Computed values

r²SCAN run on InTe2 (space group P-3m1, no. 164) finished: planar-surface α_s = 40 %, negative of the ratio of the real to the imaginary part of the permittivity at 250 nm = 0.30, 250 nm reflectivity = 43 %, light transmittance τ_v of a layer of thickness 10 nm under daylight illumination = 16 %, reflectance difference between polarizations at 250 nm = 8 points
r²SCAN run on Zr4HCl4 (space group R3m, no. 160) finished: planar-surface α_s = 65 %, negative of the ratio of the real to the imaginary part of the permittivity at 633 nm = 0.00, 633 nm reflectivity = 31 %, reflectance difference between polarizations at 633 nm = 3 points
r²SCAN run on AlSrSi (space group P-6m2, no. 187) finished: planar-surface α_s = 58 %, negative of the ratio of the real to the imaginary part of the permittivity at 800 nm = 0.00, 800 nm reflectivity = 32 %, light transmittance τ_v of a layer of thickness 10 nm under daylight illumination = 42 %, reflectance difference between polarizations at 800 nm = 20 points
r²SCAN run on Li2Sb (space group P-62c, no. 190) finished: planar-surface α_s = 62 %, negative of the ratio of the real to the imaginary part of the permittivity at 555 nm = 0.00, 555 nm reflectivity = 41 %, reflectance difference between polarizations at 555 nm = 41 points, second-highest principal plasma energy divided by the highest = 0.11
r²SCAN run on Al3Ga2AuMg3 (space group P-62m, no. 189) finished: planar-surface α_s = 32 %, negative of the ratio of the real to the imaginary part of the permittivity at 300 nm = 1.32, 300 nm reflectivity = 71 %, light transmittance τ_v of a layer of thickness 10 nm under daylight illumination = 13 %, reflectance difference between polarizations at 300 nm = 15 points, second-highest principal plasma energy divided by the highest = 0.83
r2SCAN+rVV10 run on Zr5Te4 (space group I4/m) finished: planar-surface α_s = 50 %, negative of the ratio of the real to the imaginary part of the permittivity at 1064 nm = 0.05, 1064 nm reflectivity = 58 %, light transmittance τ_v of a layer of thickness 10 nm under daylight illumination = 40 %, reflectance difference between polarizations at 1064 nm = 4 points, second-highest principal plasma energy divided by the highest = 1
r²SCAN run on Sn3Sb2Te3 (space group P4/mmm, no. 123) finished: planar-surface α_s = 24 %, negative of the ratio of the real to the imaginary part of the permittivity at 633 nm = 0.79, 633 nm reflectivity = 76 %, light transmittance τ_v of a layer of thickness 10 nm under daylight illumination = 14 %, reflectance difference between polarizations at 633 nm = 4 points, ⟨ε_2^inter⟩ (λ = 800–2500 nm) = 92.0
r²SCAN run on Ni4YB (space group P6/mmm, no. 191) finished: planar-surface α_s = 37 %, negative of the ratio of the real to the imaginary part of the permittivity at 250 nm = 0.35, 250 nm reflectivity = 45 %, light transmittance τ_v of a layer of thickness 10 nm under daylight illumination = 21 %
r²SCAN run on dinickel phosphide (space group Fm-3m, no. 225) finished: planar-surface α_s = 37 %, negative of the ratio of the real to the imaginary part of the permittivity at 633 nm = 0.40, 633 nm reflectivity = 50 %, reflectance difference between polarizations at 633 nm = 0 points, second-highest principal plasma energy divided by the highest = 1, light transmittance τ_v of a layer of thickness 10 nm under daylight illumination = 42 %
r²SCAN run on TcAgO3 (space group Pm-3m, no. 221) finished: planar-surface α_s = 52 %, light transmittance τ_v for a 20-nm-thick layer = 38 %
r²SCAN run on L12 Pd3Ti finished: planar-surface α_s = 37 %, negative of the ratio of the real to the imaginary part of the permittivity at 633 nm = 0.00, 633 nm reflectivity = 69 %, light transmittance τ_v of a layer of thickness 10 nm under daylight illumination = 10 %, reflectance difference between polarizations at 633 nm = 0 points, second-highest principal plasma energy divided by the highest = 1
r²SCAN run on AlTi3C (space group Pm-3m, no. 221) finished: planar-surface α_s = 50 %, negative of the ratio of the real to the imaginary part of the permittivity at 532 nm = 0.00, 532 nm reflectivity = 57 %, light transmittance τ_v of a layer of thickness 10 nm under daylight illumination = 15 %
r²SCAN run on zirconium silicon sulfide (space group P4/nmm, no. 129) finished: planar-surface α_s = 54 %, light transmittance τ_v of a layer of thickness 200 nm under daylight illumination = 0.0 %
r²SCAN run on NiYSi (space group Pnma, no. 62) finished: planar-surface α_s = 51 %, negative of the ratio of the real to the imaginary part of the permittivity at 633 nm = 0.00, 633 nm reflectivity = 47 %, reflectance difference between polarizations at 633 nm = 10 points, second-highest principal plasma energy divided by the highest = 0.69
r2SCAN+rVV10 run on ThAsS (space group P4/nmm, no. 129) finished: planar-surface α_s = 49 %, negative of the ratio of the real to the imaginary part of the permittivity at 633 nm = 0.00, 633 nm reflectivity = 32 %, light transmittance τ_v of a layer of thickness 200 nm under daylight illumination = 0.0 %, reflectance difference between polarizations at 633 nm = 2 points, second-highest principal plasma energy divided by the highest = 1
r2SCAN+rVV10 run on Ta4NaO6 (space group P4/mmm, no. 123) finished: planar-surface α_s = 63 %, negative of the ratio of the real to the imaginary part of the permittivity at 633 nm = 0.00, 633 nm reflectivity = 36 %, light transmittance τ_v of a layer of thickness 10 nm under daylight illumination = 41 %, reflectance difference between polarizations at 633 nm = 2 points, second-highest principal plasma energy divided by the highest = 1
r²SCAN run on Heusler InZrPd2 finished: planar-surface α_s = 46 %, negative of the ratio of the real to the imaginary part of the permittivity at 633 nm = 0.00, 633 nm reflectivity = 36 %, light transmittance τ_v of a layer of thickness 10 nm under daylight illumination = 37 %, reflectance difference between polarizations at 633 nm = 0 points, second-highest principal plasma energy divided by the highest = 1
r²SCAN run on ScIrSn4 (space group I4/mcm) finished: planar-surface α_s = 44 %, negative of the ratio of the real to the imaginary part of the permittivity at 633 nm = 0.00, 633 nm reflectivity = 54 %, light transmittance τ_v of a layer of thickness 10 nm under daylight illumination = 21 %, reflectance difference between polarizations at 633 nm = 5 points, ⟨ε_2^inter⟩ (λ = 800–2500 nm) = 30.4
r²SCAN run on Ta2Zr3C5 (space group R-3m, no. 166) finished: planar-surface α_s = 49 %, negative of the ratio of the real to the imaginary part of the permittivity at 450 nm = 0.00, 450 nm reflectivity = 38 %, reflectance difference between polarizations at 450 nm = 1 points
r²SCAN run on Bi2BaSb (space group P4/mmm, no. 123) finished: planar-surface α_s = 24 %, negative of the ratio of the real to the imaginary part of the permittivity at 633 nm = 1.32, 633 nm reflectivity = 77 %, light transmittance τ_v of a layer of thickness 10 nm under daylight illumination = 30 %
r²SCAN run on BiAcTe (space group P2_1/m, no. 11), wavelength: 633, thickness: 10 finished: planar-surface α_s = 51 %, light transmittance τ_v of a layer of thickness 10 nm under daylight illumination = 67 %, photon-energy span of the hyperbolic band = 1.08 eV, reflectance difference between polarizations at 633 nm = 15 points
r²SCAN run on HgMg3Sr2 (space group R-3m, no. 166) finished: planar-surface α_s = 25 %, negative of the ratio of the real to the imaginary part of the permittivity at 633 nm = 1.86, 633 nm reflectivity = 79 %, light transmittance τ_v of a layer of thickness 10 nm under daylight illumination = 49 %, reflectance difference between polarizations at 633 nm = 2 points
r2SCAN+rVV10 run on Bi2Pt2Li3 (space group I-42d, no. 122) finished: planar-surface α_s = 37 %, second-highest principal plasma energy divided by the highest = 1
r²SCAN run on Pd2CaSr (space group Fm-3m, no. 225) finished: planar-surface α_s = 37 %, negative of the ratio of the real to the imaginary part of the permittivity at 633 nm = 1.03, 633 nm reflectivity = 70 %, light transmittance τ_v of a layer of thickness 10 nm under daylight illumination = 44 %
r²SCAN run on GaMg3 (space group I4/mmm, no. 139) finished: planar-surface α_s = 17 %, negative of the ratio of the real to the imaginary part of the permittivity at 250 nm = 4.56, 250 nm reflectivity = 86 %, light transmittance τ_v of a layer of thickness 10 nm under daylight illumination = 16 %, reflectance difference between polarizations at 250 nm = 1 points
r2SCAN+rVV10 run on Ni2SbTe2 (space group P6_3/mmc, no. 194) finished: planar-surface α_s = 41 %, negative of the ratio of the real to the imaginary part of the permittivity at 633 nm = 0.07, 633 nm reflectivity = 59 %, light transmittance τ_v of a layer of thickness 10 nm under daylight illumination = 21 %, reflectance difference between polarizations at 633 nm = 10 points, second-highest principal plasma energy divided by the highest = 1
r²SCAN run on Heusler BiPd2Y finished: planar-surface α_s = 45 %, negative of the ratio of the real to the imaginary part of the permittivity at 300 nm = 0.00, 300 nm reflectivity = 42 %, light transmittance τ_v of a layer of thickness 10 nm under daylight illumination = 37 %, reflectance difference between polarizations at 300 nm = 0 points, second-highest principal plasma energy divided by the highest = 1
r2SCAN+rVV10 run on Y2NiTe6 (space group Amm2) finished: planar-surface α_s = 41 %, negative of the ratio of the real to the imaginary part of the permittivity at 633 nm = 0.02, 633 nm reflectivity = 51 %
r²SCAN run on AlHfB4 (space group P6/mmm, no. 191) finished: planar-surface α_s = 48 %, negative of the ratio of the real to the imaginary part of the permittivity at 633 nm = 0.00, 633 nm reflectivity = 46 %, reflectance difference between polarizations at 633 nm = 12 points, second-highest principal plasma energy divided by the highest = 0.97
r²SCAN run on Pt2LuSi2 (space group I4/mmm, no. 139) finished: planar-surface α_s = 41 %, negative of the ratio of the real to the imaginary part of the permittivity at 633 nm = 0.30, 633 nm reflectivity = 54 %, light transmittance τ_v of a layer of thickness 10 nm under daylight illumination = 33 %, reflectance difference between polarizations at 633 nm = 6 points, second-highest principal plasma energy divided by the highest = 0.82
r²SCAN run on Pt2ZrLi (space group Fm-3m, no. 225) finished: planar-surface α_s = 32 %, negative of the ratio of the real to the imaginary part of the permittivity at 633 nm = 0.78, 633 nm reflectivity = 60 %, light transmittance τ_v of a layer of thickness 10 nm under daylight illumination = 48 %, reflectance difference between polarizations at 633 nm = 0 points, second-highest principal plasma energy divided by the highest = 1
r2SCAN+rVV10 run on NbTh2N3 (space group Immm, no. 71) finished: planar-surface α_s = 54 %, negative of the ratio of the real to the imaginary part of the permittivity at 1064 nm = 0.14, 1064 nm reflectivity = 55 %, light transmittance τ_v of a layer of thickness 10 nm under daylight illumination = 45 %, reflectance difference between polarizations at 1064 nm = 21 points